Nb2V4ZnAl (space group #123)
functional: DFT-r2SCAN
unit cell volume (Z = 1): 122.9 Å³

Na2CN2 (space group #12)
functional: DFT-PBE
cell volume V (Z = 2): 134.3 Å³
volume per atom: 13.43 Å³

RbTlSnCl6 (space group #163)
functional: r2SCAN+rVV10
conventional cell volume (18 atoms): 571.5 Å³

CsTl2NbTe4 (space group #121)
functional: PET-OMat-S (machine-learned potential)
unit cell volume: 672.5 Å³
number of formula units Z: 2

Sr2SnH8 (space group C2/m)
functional: revTPSS
unit cell volume: 320.6 Å³
number of atoms in the cell: 22
volume per atom: 14.57 Å³

SrMg5O6 (space group #12)
functional: DFT-HSE06
unit cell volume (Z = 2): 256.3 Å³

IrPdPt6 (space group #123)
functional: DFT-r2SCAN
volume of the conventional unit cell (Z = 1): 120.9 Å³
volume per atom: 15.11 Å³

La4PdPt3Si4 (space group Cc)
functional: PET-OMat-S (machine-learned potential)
volume of the conventional unit cell (Z = 4): 1076 Å³